First-principles data

| Compound | Symmetry | Case | Method | Result |
|---|---|---|---|---|
| AuLaOS | Cmme | - | DFT-LDA | hole mass (harmonic mean over directions) 0.253 m_e; shear modulus (Hill average) 36.84 GPa; Young's modulus (Hill average) 97.73 GPa; Poisson's ratio (Hill average) 0.327; longitudinal speed of sound in a polycrystal 4.051 km/s |
| ordered Ta0.5Nb0.5OBr2I | Cm | - | HSE06+D3(BJ) | hole mass (harmonic mean over directions) 1.250 m_e; highest zone-centre vibration of the computed cell 426.2 cm⁻¹ |
| InSc2BN4 | R3m | - | rev-vdW-DF2 | hole mass (harmonic mean over directions) 0.574 m_e |
| ScLuH2Br4 | P-6m2 | 1 + 1 superlattice | DFT-LDA | hole mass (harmonic mean over directions) 1.297 m_e |